Computed values

formula & symmetry & system & functional & remark & result & experiment \\
\hline
Mg$_4$ZrN$_4$ & No. 2 & Nb-on-Zr substitution & HSE06 & - & (0/+) donor level above the valence band 2.38 eV; (0/+) donor level below the conduction band 0.03 eV & - \\
Ba$_4$Nb$_2$TeO$_{12}$ & No. 160 & Nb vacancy, site 3a at 0 0 0.29 & HSE06 & - & (0/+) donor level above the valence band 0.75 eV; (0/+) donor level below the conduction band 3.68 eV; (5−/2−) transition level above the valence band 1.67 eV; (5−/2−) transition level below the conduction band 2.76 eV & - \\
zinc-blende cadmium(II) telluride & No. 216 & tellurium divacancy & HSE06 & - & (2+/4+) transition level above the valence band 0.36 eV; (2+/4+) transition level below the conduction band 1.15 eV; (0/2+) transition level above the valence band 1.11 eV; (0/2+) transition level below the conduction band 0.41 eV & - \\
BiIn$_3$S$_4$ & No. 9 & In-on-Bi antisite defect & r2SCAN+rVV10 with HSE06 band edges & - & (+/2+) double donor level above the valence band 1.16 eV; (+/2+) double donor level below the conduction band 0.04 eV; (0/+) donor level above the valence band 1.19 eV; (0/+) donor level below the conduction band 0.01 eV & - \\
sinoite (disilicon dinitride oxide) & - & H-on-O substitution & DD-RSH-CAM & further charges may be stable & (0/+) donor level above the valence band 4.85 eV; (0/+) donor level below the conduction band 3.28 eV; (−/0) acceptor level above the valence band 5.04 eV; (−/0) acceptor level below the conduction band 3.10 eV & - \\
C-type dysprosium sesquioxide & - & P-on-O substitution & DD-RSH-CAM & further charges may be stable; 4f levels left out & (−/+) transition level above the valence band 4.49 eV; (−/+) transition level below the conduction band 2.42 eV & - \\
Mg2Si2As3P & C2 & Nb on Si's site & DD-RSH-CAM & - & (0/+) donor level above the valence band 0.72 eV; (0/+) donor level below the conduction band 1.25 eV; (−/0) acceptor level above the valence band 1.62 eV; (−/0) acceptor level below the conduction band 0.34 eV & - \\
CaZr$_2$TeO$_8$ & No. 65 & interstitial H atom & r2SCAN with HSE06 band edges & further charges may be stable & (−/+) transition level above the valence band 3.13 eV; (−/+) transition level below the conduction band 0.80 eV & - \\
FrSc(SeO$_4$)$_2$ & No. 147 & Cl-on-O substitution, site 2d at 1/3 2/3 0.13 & HSE06 & further charges may be stable & (−/+) transition level above the valence band 2.82 eV; (−/+) transition level below the conduction band 3.39 eV & - \\
2H-elemental silicon & - & substitutional Al dopant & DD-RSH-CAM & - & (−/0) acceptor level above the valence band 0.04 eV; (−/0) acceptor level below the conduction band 0.87 eV & Si (Fd-3m): defect level above the valence band 0.069 eV (for Al, acceptor, substitutional), defect level above the valence band 67 meV, or 0.067 eV (for Al, acceptor, substitutional) \\
wurtzite aluminium nitride & - & pair made of a Ga-on-Al substitution and an Al vacancy & r2SCAN & Ga_Al–v_Al can rearrange into a lower defect & (0/+) donor level above the valence band 0.34 eV; (−/0) acceptor level above the valence band 1.51 eV; (2−/−) double acceptor level above the valence band 1.93 eV; (3−/2−) triple acceptor level above the valence band 2.40 eV & - \\
LaYZn2As2O2 & No. 99 & substitutional F on the O site (F_O) & r2SCAN with HSE06 band edges & further charges may be stable & (0/+) donor level above the valence band 1.57 eV; (0/+) donor level below the conduction band 0.01 eV & - \\